Calculated properties

- CsPN2 [Fd-3m]: GAM cell volume V (32 atoms) 450.4 Å³
- W2O3I2Br2 [P1]: rev-vdW-DF2 cell volume V (18 atoms) 443.7 Å³
- FeAuBr5 [C2/c]: r2SCAN+U+rVV10 cell volume V 868.8 Å³, number of atoms in the cell 28
- Ni3Ge [Pmmn]: PET-OMat-S (machine-learned potential) cell volume V 90.93 Å³, number of atoms in the cell 8, volume per atom 11.37 Å³